First-principles data

compound & space group & case & theory & remark & result \\
\hline
Ca-Au-Sn compound Ca$_{4}$AuSn$_{3}$ & P4/mmm & (100) surface, Ca (out of 4 Ca) termination above 2 Sn (out of AuSn$_{3}$) and 4 Ca and, on the other side, AuSn (out of AuSn$_{3}$) termination above 3 Ca (out of 4 Ca) and AuSn$_{3}$ & DFT (r2SCAN) & - & average surface energy 0.89 J m⁻²; directionally averaged mean tensile surface stress f 0.3 N/m \\
C$_{2}$H$_{4}$N$_{3}$O$_{4}$PZn & Pca2$_{1}$ & - & r2SCAN+rVV10 & - & valence-band density-of-states effective mass 8.5 mₑ; effective density of states at the valence band edge at 300 K 6.2e+20 cm⁻³; valence-band separation E$_{v1}$ − E$_{v2}$ 0.00 eV \\
C$_{12}$H$_{15}$CuN$_{3}$O$_{5}$ & P$\bar{1}$ & - & r2SCAN+rVV10 & - & E$_{f}$ -0.35 eV atom⁻¹ \\
Sr-Pd-Pt-Al compound Sr$_{2}$PdPt$_{4}$Al$_{3}$ & P$\bar{4}$m2 & - & DFT (r2SCAN) & - & mass density 9.72 g/cm³ \\
rubidium yttrium mercury iodide RbYHgI$_{6}$ & P312 & - & r2SCAN+rVV10 & - & volume per atom 45.0 Å³ per atom \\
Hf$_{3}$O$_{3}$N$_{2}$ & Cm & N-site C, position 2a, x/a = 0.56, y/b = 0, z/c = 0.36 & r2SCAN with HSE06 band edges & further charges may be stable & transition level ε(0/3+) measured from the VBM 1.38 eV; transition level ε(0/3+) measured down from the CBM 3.17 eV; transition level ε(-/0) measured from the VBM 1.52 eV; transition level ε(-/0) measured down from the CBM 3.03 eV \\
Ti3GeC & Cmcm & - & DFT (r2SCAN) & - & bare plasma frequency ω$_{pl}$ 3.79 eV; RMS Fermi velocity 3.52 ×10⁵ m/s; electrical resistivity times electron MFP 12.8 ×10⁻¹⁶ Ω m²; smallest principal plasma frequency 2.71 eV; ω$_{p}$,max 5.10 eV; ρλ along the most favorable axis 7.27 ×10⁻¹⁶ Ω m² \\
zirconium gallium antimonide Zr$_{2}$GaSb$_{3}$ & P$\bar{4}$m2 & - & DFT (r2SCAN) & metallic, and in good metals electrons carry most of the heat & κ$_{el}$ at 300 K from the Wiedemann–Franz relation 23 W/m-K; Pugh ratio (K/G) 1.45; speed of sound (longitudinal) 4.97 km s⁻¹; shear-wave speed c$_{s}$ 2.98 km s⁻¹; average sound velocity 3.30 km s⁻¹; Debye characteristic temperature 348 K; theoretical minimum κ$_{L}$ 0.76 W/m-K \\
strontium zinc phosphide Sr$_{2}$ZnP$_{2}$ & Ibam & - & r2SCAN+rVV10 & - & E$_{hull}$ 0.0 meV per atom; cohesive energy 3.66 eV atom⁻¹; mass density 4.06 g/cm³ \\
Ba$_{2}$BiSbSe$_{5}$ & Cmc2$_{1}$ & 121Sb Mössbauer spectroscopy & r2SCAN+rVV10 & - & isomeric shift of Sb referred to InSb -6.99 mm/s; signed quadrupole coupling constant (QCC) of Sb 3.49 mm/s; main component V$_{zz}$ of the EFG tensor at Sb -7.97 ×10²¹ V/m² \\
silver zinc manganese oxide Ag$_{2}$ZnMnO$_{4}$ & P2/m & - & r2SCAN+U & - & abs(C$_{Q}$) for Mn 36.5 MHz; Mn NQR frequency ν$_{NQR}$ (highest line) 10.1 MHz \\
AuSn$_{4}$ (010) (Ccce) covered by NbN (10$\bar{1}$0) (P$\bar{6}$m2) & - & - & r2SCAN+rVV10 & - & work of separation 1.05 J m⁻²; shortest film–substrate distance 2.26 Å; contact potential difference V$_{CPD}$ 1.21 eV \\
Pb4S3Se & C2/m & - & DFT (r2SCAN) & - & K$_{0}$ 56 GPa \\
Li$_{14}$P$_{2}$N$_{6}$O$_{3}$ & P$\bar{3}$ & - & DFT (PBEsol) & - & calculated lowest direct bandgap 3.958 eV \\
cesium copper zinc telluride CsCuZnTe$_{2}$ & I$\bar{4}$m2 & - & hybrid DFT (HSE06) & - & calculated band gap 1.76 eV \\
platinum sulfide Pt$_{2}$S$_{3}$ & R$\bar{3}$m & - & r2SCAN+rVV10 & - & per-axis rms displacement of Pt atoms from equilibrium at 298 K 0.064 Å; per-axis rms displacement of S atoms from equilibrium at 298 K 0.074 Å \\